First-principles data

Rb2KLuF6 [P21/c] by r²SCAN => clamped-ion dielectric permittivity ε(∞) 2.01, lowest optical phonon frequency ω_opt(Γ) 37 1/cm, ω_max(Γ) with LO–TO splitting 482 1/cm
NiSi₃P₄ [I-42m] by GGA-PBEsol (remark: without LO-TO splitting) => highest phonon wavenumber at q = 0 (without LO–TO splitting) 500 1/cm
Na₂Cd₂O₃ [I4₁md] by r2SCAN+U => crystal density 4.94 g/cm3, formation energy with respect to competing phases -6 meV atom⁻¹
CdSnO₃ [R32], +0.75% [1-100] uniaxial strain by GGA-PBEsol => a 5.607 angstrom, c-axis lattice parameter 14.39 angstrom, crystal density 7.139 g/cm3, mean nearest-neighbour distance 2.114 angstrom, minimum distance from O to its nearest neighbors 2.068 angstrom, longest O bond length in the first coordination shell 2.202 angstrom; vs expt.: unstrained CdSnO3 (perovskite type, Pnma): density = 7.615 g/cm³ (X-ray cell volume)